crystal  symmetry  method  remark  result
trigonal Mg3Mn2HgSe6  P3m1  MACE-MPA-0 (machine-learned potential)  not the ground state  cell volume 330.5 Å³; number of formula units Z 1; volume per atom 27.54 Å³
tetragonal TiPt2Al  P4/mmm  EAM (force field)  doubtful: it relaxed to a cell whose proportions differ from the given one's by over 8%  volume of the conventional unit cell 62.24 Å³; number of formula units Z 1
scacchite (MnCl2)  R-3m  MS2  -  cell volume V (hexagonal axes) 217.7 Å³; number of formula units Z 3
monoclinic Ag5Bi2F12  C2/m  r2SCAN  -  volume of the conventional unit cell (Z = 2) 546.4 Å³
rhombohedral ordered PbSe0.25Te0.75  R-3m  rev-vdW-DF2  -  volume of the unit cell (hexagonal axes, 24 atoms) 822.2 Å³; volume per atom 34.26 Å³
orthorhombic Li4BaMgSi2  Pmm2  MACE-MPA-0 (machine-learned potential)  doubtful: it relaxed to a cell whose proportions differ from the given one's by over 8%  volume of the conventional unit cell 166.0 Å³; number of formula units Z 1; volume per atom 20.75 Å³
trigonal Ba2TiSbS6  P-3m1  PBEsol  -  cell volume (10 atoms) 238.7 Å³
alpha-CsPbCl3  -  RPBE  -  volume of the conventional unit cell 201.1 Å³; number of atoms in the cell 5
tetragonal Li3TlTe2Se  P4/mmm  revPBE  -  unit cell volume 214.5 Å³; number of atoms in the cell 7
hexagonal GaAs  P6_3/mmc  GFN1-xTB (tight binding)  -  cell volume 79.23 Å³; number of atoms in the cell 4
rhombohedral Ga5InN6  R3  GFN1-xTB (tight binding)  -  volume of the unit cell (hexagonal axes) 488.0 Å³; number of formula units Z 3
orthorhombic LaYPdZn  Amm2  BEEF-vdW  -  unit-cell volume 202.8 Å³; number of formula units Z 2
tetragonal KInTe2  I-4m2  rev-vdW-DF2  -  volume of the unit cell 290.3 Å³; number of atoms in the cell 8
orthorhombic FeMnPdNi  Pmmm  PBE  -  unit cell volume (Z = 1) 52.55 Å³
cubic Ti3Nb13  Pm-3m  r2SCAN  -  unit-cell volume 286.6 Å³; number of atoms in the cell 16
trigonal CaPtNpO6  P-31c  r2SCAN  -  volume of the unit cell 248.6 Å³; number of formula units Z 2
Ba2CuNi3P8  P-4m2  SOGGA  -  volume of the conventional unit cell (14 atoms) 241.1 Å³
triclinic Cu2TlAlSe2S2  P1  r2SCAN+SOC  -  volume of the unit cell (Z = 1) 174.2 Å³
Pb5SeTe4  R-3m  MACE-MPA-0 (machine-learned potential)  -  conventional cell volume (hexagonal axes, 30 atoms) 1030 Å³
hexagonal Nb4SiC2As  P-6m2  r2SCAN  -  cell volume V 113.3 Å³; number of formula units Z 1
tetragonal HoTiGe  P4/nmm  r2SCAN  doubtful  unit cell volume (6 atoms) 124.7 Å³; volume per atom 20.78 Å³
elpasolite Cs2NaInCl6  -  PET-OMat-S (machine-learned potential)  -  unit-cell volume 1244 Å³; number of formula units Z 4
orthorhombic Ca3C3Cl2  Cmcm  r2SCAN+rVV10  -  unit cell volume (Z = 4) 584.0 Å³
orthorhombic ZrNiAl3  Pnma  r2SCAN  -  volume of the conventional unit cell (Z = 4) 317.0 Å³
Zr6Zn4InSn  I4/mmm  PET-OMAD-S (machine-learned potential)  -  cell volume (24 atoms) 454.3 Å³; volume per atom 18.93 Å³
rhombohedral HfNbC2  R-3m  r2SCAN+rVV10  -  unit-cell volume (hexagonal axes) 141.0 Å³; number of formula units Z 3; volume per atom 11.75 Å³
Rb2PdF2Br2  Pmm2  r2SCAN  -  cell volume V (7 atoms) 194.1 Å³
trigonal InSc5N5Sb  P3m1  rVV10  -  conventional cell volume 203.9 Å³; number of formula units Z 1; volume per atom 16.99 Å³
monoclinic Mn6O11(OH)  Cc  r2SCAN  -  unit cell volume 710.6 Å³; number of atoms in the cell 76; volume per atom 9.350 Å³
tetragonal LiLa2AgO2S2  P-4m2  SevenNet-l3i5 (machine-learned potential)  -  unit-cell volume (Z = 1) 147.5 Å³; volume per atom 18.44 Å³
triclinic C14H17NO3  P-1  r2SCAN+rVV10  -  unit cell volume 598.5 Å³; number of atoms in the cell 70
hexagonal Zn2SbTe  P-6m2  r2SCAN+SOC  -  volume of the unit cell (Z = 1) 92.42 Å³